compound & symmetry & method & mean distance between the mercury site and the 4 closest atoms [Å] \\
\hline
Cd$_{4}$MgHgSe$_{5}$Te & No. 8 & HSE06 hybrid DFT & 2.711 \\